Calculated properties

Task: estimate the r2SCAN meta-GGA result for Sr2ZnO2Se [R3m].
Answer: total spin moment 0.00 μB per formula unit

Q: What does r2SCAN+U give for MoTaTiO₆ [P-31m, trigonal]?
A: The total spin moment is 3.00 μB per formula unit.

Task: estimate the r2SCAN+U result for CaCoZrP₃O₁₂ [R3c, rhombohedral].
Answer: total spin moment 0.00 μB per formula unit

Q: What does r2SCAN meta-GGA give for Au₃ErSm₂Sb₄ [I-42d, tetragonal] (remark: 4f moments left out)?
A: The total spin moment is 0.00 μB per formula unit.

Q: What does r2SCAN+rVV10 give for Be3PoTe2 [Imm2]?
A: The total spin moment is 0.00 μB per formula unit.

Q: What does HSE06 hybrid DFT give for U₂RbKO₆ [Fm-3m, cubic] (remark: other calculations of this phase find no net moment)?
A: The total spin moment is 2.0 μB per formula unit.

Task: estimate the r2SCAN meta-GGA result for Zn₃Pd₂Na [P6/mmm, hexagonal].
Answer: total spin moment 0.00 μB per formula unit

Q: What does PBEsol+SOC give for CoMgLiNaF₆ [R3, rhombohedral] (remark: another spin order may be lower)?
A: The total spin moment is 3.00 μB per formula unit.

Task: estimate the DFT (PBEsol) result for Ni4Fe3Pt [I4/mmm] (remark: another spin order may be lower).
Answer: total spin moment 11.18 μB per formula unit

Task: estimate the r2SCAN meta-GGA result for Ga₃Ni₂Gd [P6/mmm, hexagonal].
Answer: total spin moment 0.00 μB per formula unit

Q: What does r2SCAN meta-GGA give for Co2RhPt2 [I4mm]?
A: The total spin moment is 5.88 μB per formula unit.

Task: estimate the r2SCANh result for Zn₈GeSi₇Sb₄As₁₂ [P1, triclinic].
Answer: total spin moment 0.00 μB per formula unit

Q: What does r2SCAN meta-GGA give for W₂VSc₂C₅ [P-6m2, hexagonal]?
A: The total spin moment is 0.00 μB per formula unit.

Task: estimate the r2SCANh result for BaSiP₂ [C2/c, monoclinic].
Answer: total spin moment 0.00 μB per formula unit

Task: estimate the vdW-DF-cx result for Sr2PtGa [R3m].
Answer: total spin moment 0.00 μB per formula unit

Q: What does r2SCANh give for chalcopyrite MgSiAs₂ [I-42d, tetragonal]?
A: The total spin moment is 0.00 μB per formula unit.